formula; space group; system; theory; result; measured
monoclinic calcium tin oxide Ca2Sn3O8; C2/m, no. 12; -; DFT (r2SCAN); "minimum optical phonon frequency ω_min at the Γ point (imaginary modes negative) 120.9 cm-1; ε∞ (isotropic average) 3.442; static refractive index n(0) averaged over directions 1.855"; -
tetragonal hafnium titanium gallium boride HfTi2GaB; P4/mmm, no. 123; -; AM05; minimum optical phonon frequency ω_min at the Γ point (imaginary modes negative) 108.8 cm-1; -
stannite Cu2ZnGeS4; I-42m; -0.5% biaxial strain in the (001) plane; hybrid DFT (HSE06); minimum optical phonon frequency ω_min at the Γ point (imaginary modes negative) 81.98 cm-1; -
orthorhombic VC (vanadium(IV) carbide); Cmcm, no. 63; on the lattice of VB; hybrid DFT (HSE06); minimum optical phonon frequency ω_min at the Γ point (imaginary modes negative) -86.34 cm-1; -
tetragonal ytterbium palladium silicide YbPd2Si2; I4/mmm, no. 139; -; DFT (r2SCAN); minimum optical phonon frequency ω_min at the Γ point (imaginary modes negative) 98.71 cm-1; -
Ca2SnO4; Pbam; -; DFT (PBEsol); minimum optical phonon frequency ω_min at the Γ point (imaginary modes negative) 103.9 cm-1; -
rhombohedral scandium sulfide Sc3S2; R-3m, no. 166; +2.25% shear strain between [11-20] and [0001]; hybrid DFT (HSE06); minimum optical phonon frequency ω_min at the Γ point (imaginary modes negative) 135.2 cm-1; -
hexagonal ordered Si0.5Sn0.5; P63mc, no. 186; -1% biaxial strain in the (0001) plane; DFT-LDA; minimum optical phonon frequency ω_min at the Γ point (imaginary modes negative) 37.22 cm-1; -
cubic Zr-Pd-Au-Sn compound ZrPdAuSn; F-43m, no. 216; on the lattice of ZrPdCuSn; hybrid DFT (HSE06); minimum optical phonon frequency ω_min at the Γ point (imaginary modes negative) 107.0 cm-1; -
tetragonal barium ruthenium tin oxide Ba2RuSnO6; P4/mmm, no. 123; -; DFT (PBEsol); minimum optical phonon frequency ω_min at the Γ point (imaginary modes negative) 92.41 cm-1; -
orthorhombic ScGe2 (scandium digermanide); Cmcm, no. 63; +3.6% uniaxial strain along [001]; PET-OMAD-S (machine-learned potential); minimum optical phonon frequency ω_min at the Γ point (imaginary modes negative) 77.31 cm-1; -
TiWAlC; P-3m1; -; hybrid DFT (HSE06); minimum optical phonon frequency ω_min at the Γ point (imaginary modes negative) 90.55 cm-1; -
CaI2; P-62m; -; DFT (r2SCAN); "minimum optical phonon frequency ω_min at the Γ point (imaginary modes negative) -57.24 cm-1; ε∞ (isotropic average) 4.620; static refractive index n(0) averaged over directions 2.150; ne − no -0.014"; CaI2 (P-3m1): refractive index = 1.8 (at 410 nm)
hexagonal Y-Pd-Al compound YPd3Al2; P6/mmm, no. 191; -; DFT (PBEsol); minimum optical phonon frequency ω_min at the Γ point (imaginary modes negative) -44.91 cm-1; -
trigonal cobalt aluminum silicide Co2Al2Si; P-3m1, no. 164; +1% uniaxial strain along [0001]; DFT (PBEsol); minimum optical phonon frequency ω_min at the Γ point (imaginary modes negative) 226.7 cm-1; -
tetragonal lanthanum manganese iron silicide LaMnFeSi2; I-4m2, no. 119; -; hybrid DFT (HSE06); minimum optical phonon frequency ω_min at the Γ point (imaginary modes negative) 144.6 cm-1; -
hexagonal lithium strontium phosphide LiSrP; P-6m2, no. 187; +2.4% biaxial strain in the (11-20) plane; DFT (r2SCAN); minimum optical phonon frequency ω_min at the Γ point (imaginary modes negative) 112.4 cm-1; -
monoclinic ordered LuAl0.5In0.5O3; P21/c, no. 14; -; DFT (PBEsol); "minimum optical phonon frequency ω_min at the Γ point (imaginary modes negative) 68.36 cm-1; ε∞ (isotropic average) 4.416; static refractive index n(0) averaged over directions 2.102"; -
hexagonal PbAt2; P63mc, no. 186; +2.4% uniaxial strain along [11-20], other dimensions held; r2SCAN+rVV10; minimum optical phonon frequency ω_min at the Γ point (imaginary modes negative) 12.33 cm-1; -
ScInN2; R-3m; -; PET-MAD-S 1.6 (machine-learned potential); "minimum optical phonon frequency ω_min at the Γ point (imaginary modes negative) 155.7 cm-1; average κL at 300 K 15.51 W m-1 K-1; κL (⊥ c, 300 K) 16.87 W m-1 K-1; lattice thermal conductivity parallel to c (300 K) 12.78 W m-1 K-1; mean κ_lat of the monoisotopic crystal at T = 300 K 15.52 W m-1 K-1"; -
tetragonal Au2HgGeTe4; I-42m, no. 121; -; DFT (r2SCAN); minimum optical phonon frequency ω_min at the Γ point (imaginary modes negative) 10.04 cm-1; -
tetragonal Zn-Ga-Sn compound Zn5GaSn; P4/mmm, no. 123; -; PET-OMAD-S (machine-learned potential); minimum optical phonon frequency ω_min at the Γ point (imaginary modes negative) 23.48 cm-1; -
trigonal TiVS2Se2; P-3m1, no. 164; -; rVV10; minimum optical phonon frequency ω_min at the Γ point (imaginary modes negative) 34.34 cm-1; -
tetragonal hafnium aluminum carbide HfAlC2; P4/mmm, no. 123; -1.2% uniaxial strain along [001]; DFT (PBEsol); minimum optical phonon frequency ω_min at the Γ point (imaginary modes negative) 174.5 cm-1; -
rhombohedral scandium cadmium bismuth oxide ScCd2BiO6; R3, no. 146; -; DFT (r2SCAN); "minimum optical phonon frequency ω_min at the Γ point (imaginary modes negative) 93.34 cm-1; ε∞ (isotropic average) 5.062; static refractive index n(0) averaged over directions 2.250"; -
trigonal Nb-Ru compound Nb2Ru; P-3m1, no. 164; -; DFT (r2SCAN); minimum optical phonon frequency ω_min at the Γ point (imaginary modes negative) 172.4 cm-1; -
triclinic H2AlI5; P1, no. 1; -; HSE06+D3; minimum optical phonon frequency ω_min at the Γ point (imaginary modes negative) 16.89 cm-1; -
orthorhombic Ge7C; Pmm2, no. 25; -; DFT (PBEsol); minimum optical phonon frequency ω_min at the Γ point (imaginary modes negative) 66.39 cm-1; -
tetragonal Co-Ni compound CoNi2; I4/mmm, no. 139; -0.5% biaxial strain in the (001) plane; SevenNet-0 (machine-learned potential); minimum optical phonon frequency ω_min at the Γ point (imaginary modes negative) 161.8 cm-1; -
tetragonal copper silicide Cu4Si; I4/m, no. 87; +0.75% uniaxial strain along [001]; DFT (PBEsol); minimum optical phonon frequency ω_min at the Γ point (imaginary modes negative) 132.4 cm-1; -
CeMnNiGe2; I-4m2; -; MACE-MPA-0 (machine-learned potential); minimum optical phonon frequency ω_min at the Γ point (imaginary modes negative) 88.96 cm-1; -
rhombohedral ordered Cd0.6Zn0.4Te; R3m, no. 160; +3% uniaxial strain along [11-20], other dimensions held; hybrid DFT (HSE06); minimum optical phonon frequency ω_min at the Γ point (imaginary modes negative) 24.32 cm-1; -